Simulation summary

| Formula | Space group | Functional | Result |
|---|---|---|---|
| tetragonal WTaPd₄ | P4/mmm, tetragonal | SOGGA | volume of the conventional unit cell 89.54 Å³; number of formula units Z 1 |
| rhombohedral RuIrNi₂Al₄ | R3̄m, rhombohedral | r2SCAN | unit-cell volume (hexagonal axes) 303.3 Å³; number of atoms in the cell 24 |
| tetragonal SrPd₃Si | P4/nmm, tetragonal | r2SCAN | cell volume V 189.1 Å³; number of atoms in the cell 10 |
| hexagonal Sn₃Sb₄ | P6₃/m, hexagonal | PET-OMAD-S (machine-learned potential) | cell volume V (Z = 2) 506.0 Å³ |